{"formula": "ZrTa2Ge3", "sg": "P-3m1", "xc": "MACE-MPA-0 (machine-learned potential)", "cell volume (Z = 1) [Å³]": 111.7}
{"formula": "Hf3Ti2Sn3", "sg": "P63/mcm", "xc": "r2SCAN meta-GGA", "unit cell volume (Z = 2) [Å³]": 326.2, "volume per atom [Å³]": 20.39}